| Compound | Space group | Theory | Remark | Magnetic moment per formula unit [μB] |
|---|---|---|---|---|
| S5Si2 | P2/c, #13 | r2SCAN+rVV10 | - | 0.00 |
| mercury arsenide (Hg5As2) | I213, #199 | HSE06+D3 | - | 0.00 |
| Ni-Ru-Rh compound Ni4Ru2Rh | I4/mmm, #139 | r²SCAN | the magnetic order is undecided | 1.04 |
| lithium indium aluminum silicide (Li4In3AlSi4) | P-43m, #215 | r2SCAN+rVV10 | - | 0.00 |
| gadolinium tungsten oxide (Gd6WO12) | R-3, #148 | r²SCAN | - | 0.00 |
| Sr-Rh-Sn compound SrRhSn2 | Cmcm, #63 | r²SCAN | - | 0.00 |
| Li-Ce-Bi compound Li3CeBi2 | P-3m1, #164 | HSE06 | other calculations of this phase find no net moment | 1.00 |
| CCoKO7P | P-1, #2 | r2SCAN+U | - | 1.00 |
| Na7Cu4As4 | Pm | r²SCAN | - | 0.00 |
| cobalt rhodium sulfide (CoRh3S8) | R-3, #148 | r²SCAN | - | 2.42 |
| stannite Ag2CdGeSe4 | - | r²SCAN | - | 0.00 |
| SrMnF5 | C2/c | r2SCAN+U | - | 0.00 |
| Sc-Co-Pd-In compound ScCoPdIn | F-43m, #216 | HSE06 | other calculations of this phase find no net moment | 1.34 |
| lithium titanium sulfide (Li4TiS4) | I-42m, #121 | r²SCAN | - | 0.00 |
| yttrium manganese oxide (YMn2O4) | P-1, #2 | r²SCAN | - | 0.00 |
| lead oxide (PbO) | P4/nmm, #129 | rev-vdW-DF2 | - | 0.00 |